rev-vdW-DF2 predicts that PdSiS₃ (Pmma) has a conventional cell volume of 206.0 Å³ and a number of atoms in the cell of 10.